First-principles data

When SnTaO<sub>3</sub> in #5 is calculated with MACE-MPA-0 (machine-learned potential), the unit cell volume (20 atoms) is 354.8 Å³.
When Ar in Pm-3n is calculated with LDA, the unit cell volume (8 atoms) is 241.4 Å³.
We ran r2SCAN+rVV10 on Tl2MoO4 in C2 and found that its unit cell volume is 521.1 Å³ and its number of formula units Z is 4.
When SrZnSn2O6 in P4/mmm is calculated with PBE, the unit cell volume is 134.3 Å³, the number of atoms in the cell is 10 and the volume per atom is 13.43 Å³.
When MgCO<sub>3</sub>·5H<sub>2</sub>O in #2 is calculated with r2SCAN+rVV10, the unit cell volume is 301.6 Å³, the number of atoms in the cell is 40 and the volume per atom is 7.540 Å³.
We ran r2SCAN+U on Cs<sub>2</sub>NpO<sub>2</sub>Br<sub>4</sub> in #12 and found that its unit cell volume is 604.3 Å³ and its number of formula units Z is 2.
We ran LDA on B1 gallium(III) nitride and found that its unit cell volume is 73.32 Å³ and its number of atoms in the cell is 8.
We ran PBE on KLaTi2O6 in I-42m and found that its unit cell volume (Z = 2) is 242.9 Å³.
When Ca<sub>4</sub>MnHgO<sub>6</sub> in #12 is calculated with r²SCAN, the unit cell volume (Z = 2) is 319.9 Å³.
We ran PBE on Zr<sub>2</sub>Fe<sub>3</sub>Ni in #194 and found that its unit cell volume is 340.1 Å³ and its number of formula units Z is 4.
We ran r²SCAN on Sr<sub>2</sub>AuAs in #166 and found that its unit cell volume (hexagonal axes, 12 atoms) is 390.4 Å³ and its volume per atom is 32.53 Å³.
We ran PBEsol on antifluorite lithium selenide and found that its unit cell volume (Z = 4) is 213.6 Å³.